Simulation summary

silicon barium boron oxynitride glass (Ba/(Si+Ba+B) = 0.34, B/(Si+Ba+B) = 0.1, N/(N+O) = 0.25) | r²SCAN+rVV10 (remark: a learned potential made the glass) | P-wave velocity V<sub>P</sub>: 4.67 km s⁻¹ | shear wave speed: 2.52 km s⁻¹
molybdenum boron carbide (Mo<sub>2</sub>BC) (#63) | MS2 | compressional wave velocity v<sub>p</sub>: 8.29 km s⁻¹ | shear-wave speed: 4.73 km s⁻¹ | Debye temperature: 718 K; vs measured: Debye temperature 529 K (orthorhombic, calorimetric, counted per Mo atom only)